Simulation summary

With DFT-r2SCAN, we obtain for rhombohedral CuTi4S8 (R-3m) a unscreened plasma energy of free electrons of 2.07 eV, a least unscreened plasma energy over polarisations of 0.81 eV, a lowest plasmon of 7.49 eV, a sunlight absorbed by an opaque piece of 63 %, a daylight through a 10 nm film of 39 % and a width of hyperbolic range of 0.14 eV.

Calculations on Mg4ZnIn5 (P-1) with DFT-r2SCAN yield a unscreened plasma energy of free electrons of 7.77 eV, a least unscreened plasma energy over polarisations of 7.27 eV, a lowest plasmon of 11.48 eV, a plasmonic quality −ε1/ε2 at 633 nm of 1.7, a sunlight absorbed by an opaque piece of 13 % and a daylight through a 10 nm film of 13 %.